Simulation summary

the Pb(001)/NiSi₂(110) interface was studied in r²SCAN+rVV10, where its work of separation equals 1.09 J/m², its min(W_sep, 2γ_metal) equals 0.93 J/m², its contact angle equals 0 deg and its metal–substrate distance equals 2.49 Å.